DFT results

Task: estimate the r²SCAN result for SnCo2Hf2 in Cmmm, no. 65.
Answer: Neel temperature 369 K, mean-field ordering temperature 530 K, Weiss temperature 157 K, magnon bandwidth W 728 meV, maximum spin wave speed c_max 150 km s⁻¹ and spin-wave velocity along the slowest direction 64 km s⁻¹

Q: What does r2SCAN+U give for FeLi6Cl8 in I4/mmm, no. 139?
A: The Neel temperature is 1.1 K, the mean-field ordering temperature is 2.5 K and the Weiss temperature is -6.3 K.

Q: What does r2SCAN+U give for Ta2MnZn2O8 in C2/c, no. 15?
A: The Neel temperature is 3.4 K, the mean-field ordering temperature is 16 K, the Weiss temperature is -20 K, the magnon bandwidth W is 1.4 meV, the maximum spin wave speed c_max is 0.54 km s⁻¹ and the spin-wave velocity along the slowest direction is 0.22 km s⁻¹.

Q: What does r2SCAN+rVV10 give for K2OsBr6 in I4/mmm?
A: The Neel temperature is 108 K, the mean-field ordering temperature is 141 K, the Weiss temperature is -141 K, the magnon bandwidth W is 36 meV, the maximum spin wave speed c_max is 27 km s⁻¹ and the spin-wave velocity along the slowest direction is 21 km s⁻¹.

Q: What does r²SCAN give for RuP2O7 in P-1?
A: The Neel temperature is 35 K, the mean-field ordering temperature is 54 K, the Weiss temperature is -55 K, the magnon bandwidth W is 16 meV, the maximum spin wave speed c_max is 7.8 km s⁻¹ and the spin-wave velocity along the slowest direction is 2.8 km s⁻¹.

Q: What does r2SCAN+U give for denningite-type MnTe2O5?
A: The Neel temperature is 16 K, the mean-field ordering temperature is 20 K, the Weiss temperature is -12 K, the magnon bandwidth W is 2.7 meV, the maximum spin wave speed c_max is 1.1 km s⁻¹ and the spin-wave velocity along the slowest direction is 0.80 km s⁻¹.